MgPdPt2O6 (Cmmm, No. 65), Fe_Mg by r²SCAN with HSE06 band edges → ZPL position for electron capture by a center of charge +1 1.31 eV, lattice reorganization energy λ (e⁻ capture, initial q = +1) 0.14 eV, emission peak energy for radiative electron capture in charge state +1 1.17 eV, emission linewidth at 300 K for electron capture by the +1 charge state 0.20 eV
Ag2CdSiSe3S (Cm), Se vacancy, site 2a at 0.67 0 0.24 by r²SCAN+rVV10 with HSE06 band edges → ZPL position for electron capture by a center of charge +2 0.99 eV, lattice reorganization energy λ (e⁻ capture, initial q = +2) 0.97 eV, average phonon energy ⟨ħω⟩ for electron trapping at a defect of charge +2 11 meV, Huang–Rhys factor (lower bound) for electron capture in the +2 charge state 91.5, classical electron capture barrier for charge state +2 0.00 eV
RbSn2Br5 (I4/mcm, No. 140), V_Br, site 16l at 0.16 0.66 0.36 by r²SCAN+rVV10 with HSE06 band edges → no-phonon line energy for hole trapping by the defect in charge state 0 2.40 eV, E_rel (h⁺ capture at q = 0) 2.08 eV, average phonon energy ⟨ħω⟩ for hole trapping at a defect of charge 0 7 meV, Huang–Rhys factor (lower bound) for hole capture in the 0 charge state 308.3, classical energy barrier for hole capture by multiphonon emission at charge 0 0.01 eV
SrY2O4 (Cmcm, No. 63), Zr_Y by r²SCAN with HSE06 band edges (remark: further charges may be stable) → no-phonon line energy for hole trapping by the defect in charge state 0 4.08 eV, E_rel (h⁺ capture at q = 0) 0.93 eV, average phonon energy ⟨ħω⟩ for hole trapping at a defect of charge 0 58 meV, Huang–Rhys factor (lower bound) for hole capture in the 0 charge state 16.0, classical energy barrier for hole capture by multiphonon emission at charge 0 2.67 eV, free-to-bound emission peak (radiative hole capture, initial q = 0) 3.15 eV
cubic BaZrO3 (Pm-3m, No. 221), Al_Zr by r²SCAN with HSE06 band edges → ZPL position for electron capture by a center of charge 0 3.78 eV, lattice reorganization energy λ (e⁻ capture, initial q = 0) 1.18 eV, average phonon energy ⟨ħω⟩ for electron trapping at a defect of charge 0 51 meV, Huang–Rhys factor (lower bound) for electron capture in the 0 charge state 23.2, classical electron capture barrier for charge state 0 1.43 eV, emission peak energy for radiative electron capture in charge state 0 2.60 eV
chalcopyrite CuAlTe2, Si_Al by r²SCAN+rVV10 with HSE06 band edges → no-phonon line energy for hole trapping by the defect in charge state 0 1.23 eV, E_rel (h⁺ capture at q = 0) 0.20 eV, average phonon energy ⟨ħω⟩ for hole trapping at a defect of charge 0 21 meV, Huang–Rhys factor (lower bound) for hole capture in the 0 charge state 9.5, classical energy barrier for hole capture by multiphonon emission at charge 0 1.36 eV, free-to-bound emission peak (radiative hole capture, initial q = 0) 1.03 eV
GeSb4S7 (P21/m, No. 11), Te_Sb, site 2e at 0.42 0.25 0.88 by r²SCAN+rVV10 with HSE06 band edges → no-phonon line energy for hole trapping by the defect in charge state -1 1.04 eV, E_rel (h⁺ capture at q = -1) 0.72 eV, average phonon energy ⟨ħω⟩ for hole trapping at a defect of charge -1 12 meV, Huang–Rhys factor (lower bound) for hole capture in the -1 charge state 59.3, classical energy barrier for hole capture by multiphonon emission at charge -1 0.04 eV
celestine (SrSO4), Li_Sr by r²SCAN with HSE06 band edges (remark: further charges may be stable) → ZPL position for electron capture by a center of charge 0 6.44 eV, lattice reorganization energy λ (e⁻ capture, initial q = 0) 1.59 eV, average phonon energy ⟨ħω⟩ for electron trapping at a defect of charge 0 76 meV, Huang–Rhys factor (lower bound) for electron capture in the 0 charge state 21.0, classical electron capture barrier for charge state 0 3.71 eV, emission peak energy for radiative electron capture in charge state 0 4.85 eV
Ga2TeS2 (I41md, No. 109), V_Te by r²SCAN+rVV10 with HSE06 band edges (remark: further charges may be stable) → no-phonon line energy for hole trapping by the defect in charge state -1 1.71 eV, E_rel (h⁺ capture at q = -1) 0.50 eV, average phonon energy ⟨ħω⟩ for hole trapping at a defect of charge -1 26 meV, Huang–Rhys factor (lower bound) for hole capture in the -1 charge state 19.4, classical energy barrier for hole capture by multiphonon emission at charge -1 0.74 eV, free-to-bound emission peak (radiative hole capture, initial q = -1) 1.21 eV
RbPt2S3 (R-3m, No. 166), Cl_S by r²SCAN with HSE06 band edges → no-phonon line energy for hole trapping by the defect in charge state 0 1.19 eV, E_rel (h⁺ capture at q = 0) 0.49 eV, average phonon energy ⟨ħω⟩ for hole trapping at a defect of charge 0 24 meV, Huang–Rhys factor (lower bound) for hole capture in the 0 charge state 20.6, classical energy barrier for hole capture by multiphonon emission at charge 0 0.25 eV, free-to-bound emission peak (radiative hole capture, initial q = 0) 0.70 eV
Ag2CdSiSe2S2 (C2, No. 5), P_Si by r²SCAN with HSE06 band edges (remark: further charges may be stable) → no-phonon line energy for hole trapping by the defect in charge state -1 1.33 eV, E_rel (h⁺ capture at q = -1) 0.70 eV, free-to-bound emission peak (radiative hole capture, initial q = -1) 0.63 eV, FWHM at 300 K of the luminescence from hole capture by a centre of charge -1 0.45 eV
Sr4AlNbO8 (P21/c, No. 14), V_Sr, site 4e at 0.36 0.72 0.79 by r²SCAN with HSE06 band edges (remark: further charges may be stable) → ZPL position for electron capture by a center of charge -1 3.30 eV, lattice reorganization energy λ (e⁻ capture, initial q = -1) 1.13 eV, average phonon energy ⟨ħω⟩ for electron trapping at a defect of charge -1 59 meV, Huang–Rhys factor (lower bound) for electron capture in the -1 charge state 19.1, classical electron capture barrier for charge state -1 1.05 eV, emission peak energy for radiative electron capture in charge state -1 2.18 eV